First-principles data

Calculations on an Ag vacancy defect in AgBO2 (space group No. 9) (host decomposition products as atomic reservoirs) with r2SCAN with HSE06 band edges (remark: further charges may be stable) yield a formation energy with the Fermi level at midgap of 0.05 eV.

With r2SCAN with HSE06 band edges, we obtain for an O interstitial in inverse spinel Mg2O4Sn (space group No. 74) (at the allowed chemical potentials that minimize its formation energy) (remark: further charges may be stable) a formation energy with the Fermi level at midgap of 3.03 eV.

Calculations on interstitial Cd in HgCd3Te4 (space group I-42m) (in the growth that favours it most) with r2SCAN+rVV10 with HSE06 band edges (remark: further charges may be stable) yield a formation energy with the Fermi level at midgap of 1.27 eV.

With r2SCAN with HSE06 band edges, we obtain for a vanadium atom occupying a Ta lattice site in Pt3Se8Ta2 (space group No. 55) (at the allowed chemical potentials that minimize its formation energy) a formation energy with the Fermi level at midgap of 0.41 eV.

Calculations on Ho on Cd's site in CsHoCdTe3 (space group Cmcm) (in the growth that favours it most) with r2SCAN+rVV10 with HSE06 band edges (remark: further charges may be stable) yield a formation energy with the Fermi level at midgap of 1.19 eV.

Calculations on a Co atom occupying a Ge lattice site in Ag4Ge2HgS7 (space group No. 9) (lattice site 4a (0.35 0.33 0.78), growth environment most favourable for its incorporation) with r2SCAN with HSE06 band edges yield a formation energy with the Fermi level at midgap of 1.03 eV.

With r2SCAN with HSE06 band edges, we obtain for an Ag vacancy defect in AgAl2CuS4 (space group No. 121) (at the allowed chemical potentials that minimize its formation energy) a formation energy with the Fermi level at midgap of -0.48 eV.

Calculations on a Li vacancy defect in Li2C6H4O8S2·2H2O (space group No. 2) (host decomposition products as atomic reservoirs) with r2SCAN+rVV10 with HSE06 band edges (remark: further charges may be stable) yield a formation energy with the Fermi level at midgap of 0.49 eV.

With r2SCAN+rVV10 with HSE06 band edges, we obtain for an Y vacancy defect in CdCsSe3Y (space group No. 63) (at the allowed chemical potentials that minimize its formation energy) (remark: further charges may be stable) a formation energy with the Fermi level at midgap of 0.96 eV.

With r2SCAN with HSE06 band edges, we obtain for a S vacancy defect in CuPdS3Sb (space group No. 19) (lattice site 4a (0.22 0.13 0.91), growth environment most favourable for its incorporation) a formation energy with the Fermi level at midgap of 1.44 eV.

Calculations on a Si atom occupying a P lattice site in GeP2 (space group No. 55) (Wyck. 4h, x/a = 0.11, y/b = 0.61, z/c = 0.5, allowed chemical potentials that minimize the defect's E_f) with r2SCAN+rVV10 with HSE06 band edges yield a formation energy with the Fermi level at midgap of 1.32 eV.

Calculations on a S-on-Zn antisite in 15R-SZn (lattice site 3a (0 0 0), growth environment most favourable for its incorporation) with r2SCAN with HSE06 band edges yield a formation energy with the Fermi level at midgap of 2.40 eV.

With r2SCAN with HSE06 band edges, we obtain for O on F's site in AlF3 (space group Cmcm) (site 4c at 0 0.03 0.25, in the growth that favours it most) a formation energy with the Fermi level at midgap of 1.85 eV.

With r2SCAN with HSE06 band edges, we obtain for an Ag vacancy defect in Ag2BiO3 (space group No. 34) (Wyckoff position 4c at (0.03, 0.25, 0), chemical potentials set by the host's decomposition phases) a formation energy with the Fermi level at midgap of 0.61 eV.

With r2SCAN+rVV10 with HSE06 band edges, we obtain for a Sb vacancy defect in příbramite (CuSbSe2) (at the allowed chemical potentials that minimize its formation energy) (remark: further charges may be stable) a formation energy with the Fermi level at midgap of 0.62 eV.

Calculations on interstitial H in WMoO6 (space group Amm2) (in the growth that favours it most) with r2SCAN with HSE06 band edges yield a formation energy with the Fermi level at midgap of -0.60 eV.

With r2SCAN with HSE06 band edges, we obtain for a Si atom occupying a Ga lattice site in CuGaMg2Se4 (space group No. 121) (at the allowed chemical potentials that minimize its formation energy) (remark: further charges may be stable) a formation energy with the Fermi level at midgap of 0.61 eV.

Calculations on Mg on Sc's site in Sc2CF2 (space group P-3m1) (in the growth that favours it most) with r2SCAN+rVV10 with HSE06 band edges (remark: further charges may be stable) yield a formation energy with the Fermi level at midgap of 1.70 eV.

Calculations on a F atom occupying a S lattice site in AgAsIn2S2 (space group No. 119) (at the allowed chemical potentials that minimize its formation energy) with r2SCAN+rVV10 with HSE06 band edges yield a formation energy with the Fermi level at midgap of 0.96 eV.

With r2SCAN+rVV10 with HSE06 band edges, we obtain for a Ba vacancy defect in BaCa5Te6 (space group No. 12) (at the allowed chemical potentials that minimize its formation energy) a formation energy with the Fermi level at midgap of 0.60 eV.

Calculations on an O interstitial in ordered inverse spinel O4TiZn2 (at the allowed chemical potentials that minimize its formation energy) with r2SCAN with HSE06 band edges yield a formation energy with the Fermi level at midgap of 2.86 eV.

Calculations on a Co atom occupying a Sb lattice site in PS4Sb (space group No. 2) (Wyckoff position 2i (0.41, 0.48, 0.84), at the chemical potential limit that most favours the defect) with r2SCAN+rVV10 with HSE06 band edges (remark: further charges may be stable) yield a formation energy with the Fermi level at midgap of 0.71 eV.

With r2SCAN with HSE06 band edges, we obtain for a Ge vacancy defect in GeO6SrTe (space group No. 149) (at the allowed chemical potentials that minimize its formation energy) a formation energy with the Fermi level at midgap of 6.85 eV.

Calculations on a F atom occupying a Te lattice site in ordered MgTe0.75S0.25 (space group No. 31) (lattice site 2a (0 0.16 0.61), growth environment most favourable for its incorporation) with r2SCAN+rVV10 with HSE06 band edges yield a formation energy with the Fermi level at midgap of 1.44 eV.